Simulation summary

monoclinic RbHg3F7 (#12); r2SCAN+SOC; r2SCAN gap with the coupling 1.54 eV
monoclinic C3H6N6O5 (#14); r2SCAN+rVV10; energy above hull 468 meV/atom; cohesive energy 4.28 eV/atom; density 1.84 g/cm³
CsKAuBi (Ama2); r2SCAN; lattice constant a 7.238 Å; lattice constant b 7.890 Å; lattice constant c 11.38 Å; density 5.907 g/cm³; mean distance to the nearest neighbour 3.157 Å
monoclinic NaErO2 (#15), zirconium atom occupying an erbium lattice site (Zr_{Er}), Wyckoff 4e, x = 0, y = 0.31, z = 0.25; r2SCAN with HSE06 band edges (remark: further charges may be stable); unpaired electrons outside 4f shells (charge +1) 0.00; unpaired electrons outside 4f shells (charge 0) 1
monoclinic Ti2PdPtGe2 (#6); r2SCAN+SOC; valence spin splitting 0.00 meV; conduction spin splitting 9 meV; conduction spin splitting coefficient α 0.14 eV Å
monoclinic Na4CeO4 (#12); r2SCAN; distance to the next valence band 0.22 eV
tetragonal CrNi2Rh (#123); r2SCAN+SOC; orbital moments (spins along c, Ni) 0.045 μB; orbital moments (spins along a, Ni) 0.041 μB
orthorhombic CaCu10Zn2 (131) (#69); r2SCAN; surface energy 1.4 J/m²
monoclinic MnGeSe3 (#11); r2SCAN+SOC; magnetic anisotropy constant 0.58 MJ/m³; magnetic hardness parameter 2.39; bound on the energy product 25 kJ/m³; spin magnetisation 0.36 T
Ti3TaN4 (Pm-3m), (100) surface; the study of adsorption in HSE06+D4 (starting from r2SCAN's structures); adsorption energy of H by HSE06+D4 -0.48 eV; adsorption energy of OH by HSE06+D4 -1.39 eV; adsorption energy of H less that of OH by HSE06+D4 0.91 eV
Hf2Cd2N (P-3m1); r2SCAN; shear modulus 72 GPa; Young's modulus 181 GPa
trigonal K2CdSnBi2 (#156), in the unit cell of K2PbSnBi2; PET-MAD-S 1.6 (machine-learned potential) (remark: without LO-TO splitting); highest zone-center phonon frequency 162 cm⁻¹